Simulation summary

Q: What does PBEsol give for shandite-type Ni$_3$In$_2$Se$_2$ (+2% biaxial strain parallel to (0001))?
A: The density of states within about 0.2 eV of the Fermi level is 0.558 states/eV per atom, the energy relative to the unstrained cell is 5.810 meV/atom and the mean in-plane stress, positive in tension is 2.747 GPa.

Task: estimate the r2SCAN result for Hf$_6$MnAl$_2$ in P$\bar{6}$2m.
Answer: plasma frequency 2.12 eV, rms Fermi velocity 1.89 ×10⁵ m/s, resistivity times mean free path 23.1 ×10⁻¹⁶ Ω m², lowest plasma frequency 1.71 eV, highest plasma frequency 2.75 eV and resistivity times mean free path along best axis 16.5 ×10⁻¹⁶ Ω m²

Task: estimate the r2SCAN+rVV10 result for PtIrSe$_4$ in P2/m.
Answer: bulk modulus 70 GPa

Task: estimate the HSE06 result for BaMoF7 in P21/c.
Answer: calculated least direct gap 2.36 eV

Task: estimate the SCAN result for silicon tetraiodide in Pa$\bar{3}$.
Answer: energy of formation -0.38 eV per atom
In the lab, it shows a formation enthalpy of -199.3 kJ/mol (298 K).

Q: What does r2SCAN give for EuPd$_2$In$_7$ in I4/mmm?
A: The resistivity times mean free path along worst axis is 25.7 ×10⁻¹⁶ Ω m².

Task: estimate the r2SCAN result for Y$_2$PdAu$_3$Ge$_4$ in P$\bar{4}$m2.
Answer: field gradient Vzz (Y) 2.86 ×10²¹ V/m², field gradient's asymmetry (Y) 0.17 and field gradient's asymmetry (Pd) 0.00

Task: estimate the r2SCAN+rVV10 result for La$_8$P$_3$Te$_3$S in R$\bar{3}$m.
Answer: field gradient Vzz (P) 0.36 ×10²¹ V/m², field gradient's asymmetry (P) 0.96, field gradient Vzz (Te) -1.69 ×10²¹ V/m², field gradient's asymmetry (Te) 0.08, field gradient Vzz (S) -0.12 ×10²¹ V/m² and field gradient's asymmetry (S) 0.00

Q: What does r2SCAN give for Ba2PtCuZn6 in R-3m (remark: metallic, and in good metals electrons carry most of the heat)?
A: The bulk over shear modulus is 3.64, the longitudinal sound speed is 3.48 km/s, the transverse sound speed is 1.56 km/s, the mean sound speed is 1.76 km/s, the Debye temperature is 188 K and the minimum lattice thermal conductivity is 0.47 W/(m K).

Q: What does r2SCAN give for RaSr$_2$(O$_2$)$_3$ in P$\bar{1}$?
A: The density is 5.90 g/cm³, the energy above competing phases is 19 meV/atom and the cohesive energy is 4.49 eV/atom.

Task: estimate the r2SCAN+rVV10 result for RbAg$_2$TaCl$_8$ in P$\bar{1}$.
Answer: field gradient Vzz (Ta) 5.76 ×10²¹ V/m², field gradient's asymmetry (Ta) 0.08, quadrupole coupling size (Ta) 441 MHz and highest NQR line (Ta) 94.5 MHz

Q: What does r2SCAN+rVV10 give for a Pd$_{16}$S$_7$(110)/TiC(100) junction?
A: The work of separation is 2.34 J/m² and the shortest distance across is 1.80 Å.

Q: What does r2SCAN give for Nb$_4$Ir$_5$Sb$_5$ in I$\bar{4}$?
A: The field gradient Vzz (Nb) is -0.97 ×10²¹ V/m², the field gradient's asymmetry (Nb) is 0.53, the quadrupole coupling size (Nb) is 7.52 MHz and the highest NQR line (Nb) is 1.22 MHz.

Task: estimate the r2SCAN result for Sc$_8$Te in P$\bar{6}$2m.
Answer: mean linear thermal expansion (100 K) 7.8 ppm/K, mean linear thermal expansion (200 K) 10.7 ppm/K, mean linear thermal expansion (300 K) 11.4 ppm/K, mean linear thermal expansion (400 K) 11.8 ppm/K, mean linear thermal expansion (500 K) 11.9 ppm/K and mean linear thermal expansion (700 K) 12.2 ppm/K

Task: estimate the r2SCAN result for YNi$_2$Sn in Fm$\bar{3}$m.
Answer: nearest neighbours (Ni–Sn) 2.79 Å and nearest neighbours (Y–Ni) 2.79 Å

Task: estimate the r2SCAN result for the (010) surface plane of MgZn$_2$Se$_3$ in Cc (top layer MgZnSe$_2$, then Zn$_2$Se$_2$).
Answer: outer atoms move out from slab middle (Se) 0.16 Å, outer atoms move out from slab middle (Mg) -0.43 Å and outer atoms move out from slab middle (Zn) -0.50 Å

Task: estimate the r2SCAN result for Mn2FeRh in I-4m2.
Answer: states at the Fermi level 0.46 per eV per atom

Q: What does HSE06 give for Cu$_2$SiSe$_3$ in Cc?
A: The calculated band gap is 1.40 eV.

Q: What does r2SCAN+rVV10 give for C$_{26}$H$_{30}$N$_{12}$O$_8$ in P$\bar{1}$?
A: The electron density of states mass is 3.6 m_e, the effective density of conduction states at 300 K is 1.7e+20 per cm³, the distance to the next conduction band is 0.00 eV, the hole mass is 16 m_e, the hole density of states mass is 8.7 m_e and the effective density of valence states at 300 K is 6.4e+20 per cm³.

Q: What does r2SCAN give for Hf$_4$CuInC$_2$ in P$\bar{6}$m2?
A: The nearest neighbours (Hf–C) is 2.25 Å, the nearest neighbours (Hf–Cu) is 2.78 Å and the nearest neighbours (Hf–In) is 3.13 Å.

Q: What does HSE06 give for CsGaSe$_2$-mC64?
A: The calculated band gap is 2.89 eV.

Q: What does r2SCAN give for Y2HfS5 in Pnma (at 600 K)?
A: The cubic forces at classical thermal displacements percent of harmonic is 22, the four phonon percent of heat carrying phonons scattering is 6 and the tunnelling percent of conductivity is 20.

Task: estimate the r2SCAN result for magnesium metavanadate in C2/m (remark: doubtful: a label or description may not fit the structure that was computed).
Answer: lowest optical phonon at the zone centre (negative if imaginary) 107.5 cm⁻¹ and mean electronic relative permittivity 3.886

Q: What does r2SCAN give for Ba$_3$GeS$_4$O in R3m?
A: The lowest optical phonon at the zone centre (negative if imaginary) is 35.14 cm⁻¹.

Q: What does r2SCAN give for Bi$_3$In$_5$O$_{12}$ in Ia$\bar{3}$d?
A: The electrons per atom (filled shells, Bi 6s) is 1.8, the band centre from the valence band top (filled shells, Bi 6s) is -8.29 eV, the electrons per atom (filled shells, Bi 6p) is 1.3, the band centre from the valence band top (filled shells, Bi 6p) is -3.39 eV, the electrons per atom (filled shells, In 5s) is 0.6 and the band centre from the valence band top (filled shells, In 5s) is -4.85 eV.

Q: What does HSE06 + spin-orbit coupling give for Ag$_2$Ga$_2$TeSe$_3$ in C2?
A: The undoped Seebeck coefficient with scattering by density of states (900 K) is -727 μV/K.

Q: What does LAK give for ruthenium monosilicide in Pnma?
A: The density of states within about 0.4 eV of the Fermi level is 0.604 states/eV per atom.

Task: estimate the HSE06 result for orpiment (As2S3) in P21/c (on the r2SCAN+rVV10 structure) (remark: it relaxed far from the starting structure).
Answer: calculated band gap 2.72 eV
In the lab, it shows a band gap of 2.5 eV (monoclinic).

Task: estimate the r2SCAN result for the (100) surface plane of Fe$_2$NiPd in P4/mmm.
Answer: surface energy 2.24 J/m²

Q: What does r2SCAN+rVV10 give for AuClF in P-1?
A: The energy above hull is 40 meV/atom, the cohesive energy is 2.73 eV/atom, the density is 7.48 g/cm³ and the formation energy with spin-orbit coupling is -0.733 eV/atom.

Q: What does r2SCAN give for SrRhSi$_3$ in I4mm?
A: The width of hyperbolic range is 0.00 eV and the mean interband ε2 from 800 to 2500 nm is 51.

Q: What does r2SCAN+D3(BJ)-ATM give for CaInO2I in C2/m?
A: The lowest optical phonon at the zone centre (negative if imaginary) is 48.11 cm⁻¹, the mean electronic relative permittivity is 4.041 and the long-wavelength refractive index (mean over directions) is 2.010.